| Compound | Symmetry | Functional | Result |
|---|---|---|---|
| TaNb₃Se₂ | C2/m | r2SCAN meta-GGA | main component Vzz of the EFG tensor at Ta -18.7 ×10²¹ V/m²; tantalum electric field gradient (EFG) asymmetry parameter 0.21; unsigned quadrupole coupling constant (QCC) of Ta 1433 MHz; highest zero-field quadrupole resonance frequency of the Ta nuclei 306 MHz |
| RbCaMn2Br8 | P-3 | r2SCAN+U+rVV10 | enthalpy of formation -1.44 eV per atom |